Nb6MnAl (space group Pm-3) | HSE | cell volume V: 132.4 Å³ | number of formula units Z: 1